| Crystal | Space group | Theory | Result |
|---|---|---|---|
| VMoGe4 | P21/m | DFT (PBEsol) | cell volume V (Z = 2) 182.7 Å³ |
| NiGeO2 | P1 | PET-OMat-S (machine-learned potential) | cell volume V 102.4 Å³; number of formula units Z 2; volume per atom 12.80 Å³ |
| O9Pb3Ti2Zr | P4/mmm | SevenNet-l3i5 (machine-learned potential) | cell volume V 200.9 Å³; number of atoms in the cell 15 |
| LuO4Pa | I41/amd | DFT (r2SCAN) | cell volume V 301.0 Å³; number of formula units Z 4 |
| Co2GeS4 | P-42m | DFT (r2SCAN) | cell volume V (Z = 1) 137.9 Å³ |
| Cu8Ge3 | C2/m | DFT (PBEsol) | cell volume V (22 atoms) 273.0 Å³ |
| LiAlO2 | I41/amd | MACE-MPA-0+D3(BJ) (machine-learned potential) | cell volume V (16 atoms) 125.1 Å³ |
| trirutile O6Ta2V | - | r²SCAN+U | cell volume V (Z = 2) 209.0 Å³ |
| VW2 | I4/mmm | DFT (r2SCAN) | cell volume V 89.89 Å³; number of formula units Z 2 |
| Pd2Tl | Pnma | DFT (r2SCAN) | cell volume V 208.3 Å³; number of atoms in the cell 12 |
| CGeNi | F-43m | MACE-MPA-0 (machine-learned potential) | cell volume V 139.3 Å³; number of atoms in the cell 12 |
| Li10Ca3O5(BO3)2 | C2/m | DFT (r2SCAN) | cell volume V (Z = 2) 514.3 Å³ |
| Ir2RhS8 | P-1 | PET-MAD-S 1.6 (machine-learned potential) | cell volume V 183.9 Å³; number of atoms in the cell 11 |
| KAgCdSeS | P-1 | DFT (r2SCAN) | cell volume V 277.5 Å³; number of formula units Z 2 |
| CsGeO6Cl | P312 | MACE-MPA-0 (machine-learned potential) | cell volume V 143.6 Å³; number of atoms in the cell 9; volume per atom 15.95 Å³ |
| BaMnO8Sb2 | C2/m | DFT (r2SCAN) | cell volume V (Z = 2) 363.2 Å³; volume per atom 15.13 Å³ |